Simulation summary

r²SCAN+U gives CeNaO₁₂P₄ in P2₁/c a Ce 5d electron count per atom (filled states) of 1.0, a centre of gravity of the occupied Ce 5d states with respect to the top of the valence band of -6.22 eV, a Ce 4f electron count per atom (filled states) of 1.2, a centre of gravity of the occupied Ce 4f states with respect to the top of the valence band of -0.22 eV, a P 3p electron count per atom (filled states) of 1.0 and a centre of gravity of the occupied P 3p states with respect to the top of the valence band of -7.66 eV.
r²SCAN+rVV10 gives Cl₈NaPb₂Sc in P2/m a Sc–Cl nearest-neighbor distance of 2.49 Å, a Na–Cl nearest-neighbor distance of 2.75 Å and a Pb–Cl nearest-neighbor distance of 2.78 Å.
r²SCAN gives Cl₃NNp₂ in C2/m a conduction-band effective mass of 3.80 m_0.
r²SCAN predicts that AsPt₂Sc₅ in I4/mcm has a CIELAB lightness L* of 71, a color coordinate a* of 3, a b* of 8 and a chroma C* of 9.
r²SCAN+rVV10 predicts that Tl2CeAg2S4 in C2/m has a calculated Eg^dir (with SOC) of 0.70 eV.
r²SCAN predicts that C8H16 in P21/c has a non-SOC r2SCAN band gap of 6.89 eV.
r²SCAN predicts that C₂NbTa in P6₃/mmc has a ρ_calc of 11.09 g/cm^3, an E_compound − E_competing phases of -12 meV per atom, a crystal binding energy relative to isolated atoms of 8.09 eV per atom and an electronic DOS g(EF) of 0.17 per eV per atom.
r²SCAN+rVV10 gives Br₆CaCsTm in P312 an effective mass of conduction electrons within the a–b plane of 3.1 m_0 and an electron effective mass along c of 5.1 m_0.
HSE06 + spin-orbit coupling gives holes in In2TeSe2 in I41md a highest power factor normalised by the relaxation time at 300 K with a Seebeck coefficient of magnitude no less than 100 microvolts per K of 2.6 ×10¹⁰ W/(m K² s).
HSE06 gives Cu₂O₇Sr₂TlY in Pmm2 a maximum absolute site-projected moment within Cu spheres of 0.67 μB.
r²SCAN+rVV10 predicts that C₁₄H₂₂Cl₄N₄ in P1̄ has a conduction-band effective mass of 4.50 m_0.
r²SCAN + spin-orbit coupling predicts that MnO₃Tl in C2/c has a magnetic anisotropy energy density of 0.82 MJ/m³ and a magnetocrystalline energy of 0.30 meV per magnetic atom.